DFT results

According to LDA, a La substitutional on Sr in monoclinic SrRh2As2 (space group P21/c, no. 14) (substitution level 1/8) has a D(E) averaged from about 0.4 eV below to about 0.4 eV above EF of 0.476 states/eV per atom. According to BEEF-vdW, a neutral vacant Ni site (site 3 of 3) in monoclinic CoPt3Ni2 (space group C2/m, no. 12) (36-atom simulation cell) (remark: doubtful) has a net magnetic moment of the simulation cell (spin only) of 25.88 Bohr magnetons. According to HSE06, the (100) surface of Li2BaGeO4 (space group I-42m) (8.1 Å film) has a surface energy γ of 0.82 J m-2. At the HSE06 level, orthorhombic LiCrVO4 (space group Imma, no. 74) shows a calculated energy gap of 2.47 eV. At the r2SCAN level, tetragonal MgNi4B4 (space group P42/n, no. 86) shows a D_calc of 5.66 g/cc. According to r2SCAN, the (10-11) facet of hcp Zn (outermost layer Zn, subsurface Zn) has an outward relaxation of surface Zn atoms relative to the slab center of 0.11 Å. At the r2SCAN level, hexagonal ScAu2Ga (space group P63/mmc, no. 194) shows a wavelength of the dip in R(λ) of 580 nm and a reflectivity at the dip wavelength of 43 %. According to r2SCAN+rVV10, NaMo3Tc3Te3Se5 (space group R3) has a D_calc of 6.88 g/cc, a formation energy ΔEcp relative to the most competing phases of -9 meV per atom and a cohesive energy (E_coh) of 4.61 eV/atom. At the r2SCAN+rVV10 level, (Ta2O5)0.433(Al2O3)0.233(TiO2)0.333 glass (remark: a learned potential made the glass) shows a material density of 6.012 g/cc, an elastic modulus of 96.336 GPa, a cation coordination number (mean) of 5.246, an avg. bond length of 1.912 Å and a per-atom formation energy of -3.106 eV/atom. At the HSE06 level, Ge vacancy in Ba2GeO4 (space group P21/c) shows an E(3+/2+) - E_VBM of 0.67 eV, an E_CBM - E(3+/2+) of 5.15 eV, an E(2+/+) - E_VBM of 1.53 eV, an E_CBM - E(2+/+) of 4.29 eV, an E(+/0) - E_VBM of 2.22 eV and an E_CBM - E(+/0) of 3.60 eV. At the r2SCAN, against HSE06's band edges level, interstitial H in CdZn3S4 (space group P-43m) shows a donor ionisation energy (EC − ED) of 0.78 eV, a deepest defect transition level, from the nearer of the VBM and CBM of 0.78 eV, an EA − EV of 2.16 eV and a formation energy of H_i⁺ at the VBM of 0.23 eV. According to r2SCAN, PbGaIO6 (space group P312) has a ΔE(VB1–VB2) of 1.13 eV. At the r2SCAN shifted to the HSE06 gap level, Rb4B9S9 (space group P-1) shows a direct absorption edge (α = 1 μm⁻¹) of 4.20 eV, a calculated absorption onset energy minus bandgap of 0.14 eV, a direct absorption edge (α = 10 μm⁻¹) of 4.45 eV, a direct contribution to the absorption coefficient at 589 nm of 0.00 per μm and an ideal solar cell efficiency for a 0.5 μm thick absorber with direct absorption only of 0.0 %. At the r2SCAN+rVV10 with HSE06 band edges level, R-3c PrAlO3(10-11) on I41/amd TaBO4(110) (remark: 4f levels left out) shows a valence band offset (PrAlO3 relative to TaBO4) of 0.39 eV and a conduction band offset (PrAlO3 relative to TaBO4) of 0.54 eV. According to r2SCAN, triclinic AgCuF5 (space group P-1, no. 2) has a cell volume per atom of 13.2 Å^3/atom. According to r2SCAN, monoclinic Ca2Ir2In3Ga (space group Cm, no. 8) has a zz component of the Ga electric-field-gradient tensor in its principal axis system of 8.02 ×10²¹ V/m², a ηQ(Ga) of 0.01, a Ga quadrupolar coupling constant CQ (absolute value) of 33.2 MHz and a highest NQR transition frequency for Ga of 16.6 MHz.